| formula | symmetry | functional | result |
|---|---|---|---|
| HfZrZn17 | R3m, No. 160 | r²SCAN | unit cell volume (hexagonal axes) 833.9 Å³; number of atoms in the cell 57 |
| YSbSe3 | P21/m, No. 11 | r2SCAN+D4 | unit cell volume (10 atoms) 286.4 Å³; volume per atom 28.64 Å³ |